1. Mg3CdO4 [Imm2]: DFT-PBEsol volume of the conventional unit cell (16 atoms) 195.4 Å³
2. PtAg [#187]: DFT-PBEsol volume of the conventional unit cell 31.32 Å³, number of formula units Z 1
3. NaMoIn2F6 [P4/mmm]: DFT-PBEsol volume of the conventional unit cell 157.4 Å³, number of atoms in the cell 10, volume per atom 15.74 Å³
4. Li2ReRu2Ir3 [#187]: DFT-r2SCAN volume of the conventional unit cell (8 atoms) 110.2 Å³
5. Hg4GeTe5 [#4]: r2SCAN+rVV10 volume of the conventional unit cell (Z = 4) 1405 Å³, volume per atom 35.13 Å³
6. rutile-type magnesium hydride: PET-OMAD-S (machine-learned potential) volume of the conventional unit cell 60.17 Å³, number of formula units Z 2
7. Ti5NbN6 [C2/m]: CHGNet 0.3.0 (machine-learned potential) volume of the conventional unit cell 236.1 Å³, number of atoms in the cell 24
8. germania [#62]: DFT-PBE volume of the conventional unit cell (Z = 4) 157.6 Å³
9. LaCd2Zn2 [#139]: DFT-r2SCAN volume of the conventional unit cell 222.5 Å³, number of formula units Z 2
10. PtS [P42/mmc]: LAK volume of the conventional unit cell 77.38 Å³, number of formula units Z 2
11. Sr2ScBiO6 [P21/c]: DFT-r2SCAN volume of the conventional unit cell 276.2 Å³, number of formula units Z 2
12. Pt2ZrAl [#225]: DFT-r2SCAN volume of the conventional unit cell 268.8 Å³, number of atoms in the cell 16, volume per atom 16.80 Å³
13. tin carbide [#194]: rev-vdW-DF2 volume of the conventional unit cell 82.80 Å³, number of formula units Z 2
14. SbSeCl [#11]: rVV10 volume of the conventional unit cell (Z = 2) 173.7 Å³, volume per atom 28.95 Å³
15. Ba3Zn2P4 [C2/m]: HISS volume of the conventional unit cell (18 atoms) 462.4 Å³
16. Na2CuAlSb2 [#72]: r2SCAN+rVV10 volume of the conventional unit cell 557.3 Å³, number of formula units Z 4, volume per atom 23.22 Å³